Compound  Space group  Theory  Result
actinium scandium uranium oxide AcScUO6  P-31c  r2SCAN with spin–orbit coupling  valence-band spin splitting 0.00 meV; k-linear spin-splitting coefficient of the valence band 0.00 eV Å; magnitude of the conduction-band spin splitting 0.00 meV; spin-splitting strength α in the conduction band 0.00 eV Å
Li1 Nb1 O5 Si1  C2/c  r2SCAN with spin–orbit coupling  valence-band spin splitting 0.00 meV; k-linear spin-splitting coefficient of the valence band 0.00 eV Å; magnitude of the conduction-band spin splitting 0.00 meV; spin-splitting strength α in the conduction band 0.00 eV Å
cesium sodium actinium oxide CsNaAc2O4  Cmcm  r2SCAN with spin–orbit coupling  valence-band spin splitting 0.00 meV; k-linear spin-splitting coefficient of the valence band 0.00 eV Å; magnitude of the conduction-band spin splitting 0.00 meV; spin-splitting strength α in the conduction band 0.00 eV Å
C11H8Br2  P21  r2SCAN with spin–orbit coupling  valence-band spin splitting 19 meV; magnitude of the conduction-band spin splitting 0.00 meV
Rb6GeBr8  R-3  r2SCAN with spin–orbit coupling  valence-band spin splitting 0.00 meV; k-linear spin-splitting coefficient of the valence band 0.00 eV Å; CB split-off energy 0.13 eV; magnitude of the conduction-band spin splitting 0.00 meV; spin-splitting strength α in the conduction band 0.00 eV Å
potassium rhodium zinc hydride KRhZnH6  P312  r2SCAN with spin–orbit coupling  valence-band spin splitting 65 meV; magnitude of the conduction-band spin splitting 32 meV
As1 Cl6 Cs1 Sr1  P312  r2SCAN with spin–orbit coupling  valence-band spin splitting 0.00 meV; magnitude of the conduction-band spin splitting 170 meV
Cu2InGaSe4  I-42m  r2SCAN with spin–orbit coupling  valence-band spin splitting 8 meV; k-linear spin-splitting coefficient of the valence band 1.0 eV Å; magnitude of the conduction-band spin splitting 7 meV; spin-splitting strength α in the conduction band 1.1 eV Å